| compound | symmetry | case | method | phonon frequency at which cumulative κ_lat reaches 50% of the total [cm^-1] | phonon frequency at which cumulative κ_lat reaches 90% of the total [cm^-1] |
|---|---|---|---|---|---|
| ZnAl2Se3S | P1 | at 600 K | r2SCAN | 45 | 74 |
| RhSiTe3 | R-3 | for T = 300 K | r²SCAN+rVV10 | 41 | 80 |
| TiRu3O8 | Immm | at 600 K | r2SCAN | 89 | 228 |
| rutile tin(IV) oxide | P4_2/mnm | for T = 300 K | r2SCAN | 104 | 232 |
| CuS7SiSm3 | P6_3 | for T = 600 K | r2SCAN | 41 | 105 |
| RhF3 | R-3c | at 600 K | r2SCAN | 81 | 165 |
| O4SrTb2 | Pnma | for T = 600 K | r2SCAN | 54 | 150 |
| BaCa3Se4 | P4/mmm | at 300 K | r²SCAN+rVV10 | 47 | 106 |
| zinc polonide | F-43m | for T = 300 K | r²SCAN+rVV10 | 27 | 50 |
| Bi2MgO6Pt | P2_1/c | for T = 300 K | r2SCAN | 41 | 119 |
| O19Os4Sr7 | C2/m | for T = 300 K | r2SCAN | 51 | 168 |
| Cs2GeSe4 | C2/m | for T = 300 K | r²SCAN+rVV10 | 21 | 50 |
| AlInO4Zn | Cmcm | for T = 600 K | r2SCAN | 66 | 195 |
| sinhalite (AlBMgO4) | - | for T = 600 K | r2SCAN | 135 | 340 |
| Er2O4SSi | Cmce | for T = 600 K | r2SCAN | 53 | 268 |
| AuRhS2 | C2/c | at 300 K | r2SCAN | 77 | 176 |
| BiCoO5P | P2_1/c | for T = 600 K | r²SCAN+U | 45 | 254 |
| CaAgBi | P63mc | at 300 K | r²SCAN+rVV10 | 35 | 135 |
| Sr2BiGaS5 | Cmc21 | at 300 K | r²SCAN+rVV10 | 38 | 122 |
| Ca2P2Zn | Cmc2_1 | for T = 600 K | r2SCAN | 55 | 184 |
| T′-phase neodymium copper oxide | - | for T = 600 K | r2SCAN | 89 | 424 |
| CaK2MgSb2 | P-4m2 | for T = 300 K | r²SCAN+rVV10 | 41 | 97 |
| La2STe2 | Cmc2_1 | for T = 600 K | r²SCAN+rVV10 | 36 | 93 |
| TlGaTe2 | I4/mcm | at 300 K | r²SCAN+rVV10 | 43 | 189 |